Simulation summary

Task: estimate the PET-OMat-S (machine-learned potential) result for Ca$_6$Bi$_2$O (Fm$\bar{3}$m, #225).
Answer: lowest optical phonon frequency at Γ (imaginary shown as negative) 57.28 1/cm